[PBEsol+DMFT] Ga2V2O7 [C2/m]: electronic specific-heat coefficient γ = 43.15 mJ/(mol K²)
[PBEsol+DMFT] MgHfNi2 [P4/mmm]: electronic specific-heat coefficient γ = 7.764 mJ/(mol K²)
[r2SCAN+rVV10] Cu2HgSiTe3Se [Cm]: entropy of lattice vibrations at 50 K = 61.6 J/(mol K), entropy of lattice vibrations at 100 K = 140.8 J/(mol K), entropy of lattice vibrations at 200 K = 253.6 J/(mol K), entropy of lattice vibrations at 298 K = 327.2 J/(mol K), entropy of lattice vibrations at 600 K = 463.2 J/(mol K), entropy of lattice vibrations at 1000 K = 564.0 J/(mol K)
[PET-OMat, harmonic, on a structure that the potential relaxed and DFT didn't] SmBe2ScS5 [Cm]: upper-to-lower edge frequency ratio of the lowest phonon band gap (machine-learning potential, 1 if no gap) = 1, zero-point energy from a machine-learned potential = 51.6 meV/atom, S_vib (298 K, MLIP) = 215.1 J/(mol K)
[PBEsol+DMFT] Co3PtCu4 [P2/m], +1.6% biaxial strain in the (001) plane: electronic specific-heat coefficient γ = 192.72 mJ/(mol K²)
[DFT (r2SCAN)] Mg3Ir2CuIn3 [P-62m]: E_hull = 76 meV/atom, cohesive energy (E_coh) = 3.64 eV atom⁻¹, density of states at the Fermi level = 0.37 per eV per atom, bare Sommerfeld coefficient = 7.92 mJ/(mol K²), mass density = 9.04 g/cm3, formation energy per atom including spin-orbit coupling = -0.241 eV atom⁻¹
[PBEsol+DMFT] Ti2CSb (11-20) [R-3m], t_film = 4.8 Å: electronic specific-heat coefficient γ = 10.120 mJ/(mol K²)
[DFT (r2SCAN)] Nb3Te4 [C2/m]: E_hull = 56 meV/atom, cohesive energy (E_coh) = 4.56 eV atom⁻¹, density of states at the Fermi level = 0.16 per eV per atom, bare Sommerfeld coefficient = 2.73 mJ/(mol K²), mass density = 7.52 g/cm3, formation energy per atom including spin-orbit coupling = -0.495 eV atom⁻¹ [observed: Nb3Te4 (P63/m): Sommerfeld coefficient = 18.69 mJ/(mol K²)]
[DFT (r2SCAN)] Ag5Ga2Al2 [C2/m]: E_hull = 89 meV/atom, cohesive energy (E_coh) = 2.98 eV atom⁻¹, density of states at the Fermi level = 0.28 per eV per atom, bare Sommerfeld coefficient = 6.03 mJ/(mol K²), mass density = 7.96 g/cm3
[DFT (r2SCAN)] FeNiPt [Cc]: E_hull = 81 meV/atom, cohesive energy (E_coh) = 5.19 eV atom⁻¹, density of states at the Fermi level = 0.68 per eV per atom, bare Sommerfeld coefficient = 4.80 mJ/(mol K²), mass density = 13.35 g/cm3, formation energy per atom including spin-orbit coupling = -0.187 eV atom⁻¹
[PBEsol+DMFT] Co7Al [Fm-3m]: electronic specific-heat coefficient γ = 74.448 mJ/(mol K²)
[r2SCAN, harmonic, at constant volume] Ti5CN4 [I4/m]: constant-volume heat capacity at 298 K (r2SCAN, harmonic approximation) = 180 J/(mol K)